At the r²SCAN+U level, monoclinic K8Co3O8 (C2/m) shows an E_above_hull of 21 meV per atom and a crystallographic density D_x of 2.63 g/cm3. According to r2SCAN meta-GGA, tetragonal Pd5Zn2Al (I4/mmm) has an interband ε_2 at 0.5 eV of 42, an interband ε_2 at 0.75 eV of 39, an interband ε_2 at 1 eV of 30, an interband ε_2 at 1.25 eV of 27, an interband ε_2 at 1.5 eV of 27 and an interband ε_2 at 2 eV of 21. At the DFT (PBEsol) level, tetragonal LaRuNiAs2 (P4/nmm) shows a lowest zone-centre optic mode frequency (negative when imaginary) of 90.12 cm-1. At the r2SCAN meta-GGA level, monoclinic CaCuAu (C2/m) shows a second-order elastic constant C11 of 93.7 GPa, a second-order elastic constant C12 of 57.9 GPa, a second-order elastic constant C13 of 52.7 GPa, a second-order elastic constant C22 of 119 GPa, a second-order elastic constant C23 of 60.6 GPa and a second-order elastic constant C33 of 111 GPa. According to r²SCAN with HSE06 band edges, S substituting for N (SN) in rhombohedral In2(CN2)3 (R-3c) (μ_i fixed by the host's decomposition phases) (remark: further charges may be stable) has a defect formation enthalpy with the Fermi energy at midgap of 2.04 eV. At the HSE06 hybrid DFT level, Mg3IrO6 (R-3) shows a net magnetic moment μ of 0.0 Bohr magnetons per atom. According to r2SCAN meta-GGA, monoclinic Ag2ZnSiSe2S2 (C2) has a m_h* (harmonic average over directions) of 0.848 m_e, a highest zone-center phonon frequency of the computed cell of 485.6 cm-1 and an energy relative to the composition-weighted average of Ag2ZnSiSe4 and Ag2ZnSiS4 in their I-4 forms of 4.515 meV per atom. According to r²SCAN+rVV10, C4H6N4 (C2/c) has a computed min. direct gap of 2.28 eV.